At the revTPSS level, mixed-valence perovskite CsAuCl$_{3}$ shows a unit-cell volume of 622.0 Å³ and a number of formula units Z of 4.
According to rev-vdW-DF2, InGaSSe (R3m, rhombohedral) has a unit-cell volume (hexagonal axes) of 613.9 Å³ and a number of formula units Z of 6.
At the vdW-DF3-opt2 level, Pb2Nb2O3(SeO3)4 (C2/c) shows a unit-cell volume of 1434 Å³ and a number of formula units Z of 4.
According to DFT-HSE06, Rb$_{2}$AgBi (Cmcm, orthorhombic) has a unit-cell volume of 649.6 Å³ and a number of atoms in the cell of 16.